BiY2O2 (I4/mmm, tetragonal)
functional: PBEsol
unit cell volume: 196.3 Å³
number of atoms in the cell: 10

NiAs-type iron monosulfide
functional: r2SCAN+rVV10
unit cell volume: 57.80 Å³
number of formula units Z: 2

Li3SbSe3 (R-3, rhombohedral)
functional: PET-OMat-S (machine-learned potential)
unit cell volume (hexagonal axes, 42 atoms): 983.7 Å³

NiCoRu2Si4 (Cmmm, orthorhombic)
functional: r2SCAN
unit cell volume: 187.2 Å³
number of formula units Z: 2